{"compound": "O'3-NaNiO2", "space_group": "C2/m", "method": "r²SCAN", "unit-cell volume [Å³]": 78.16, "number of formula units Z": 2}
{"compound": "CsPdTc2O8", "space_group": "C2/m", "method": "r²SCAN", "cell volume [Å³]": 442.3, "number of formula units Z": 2}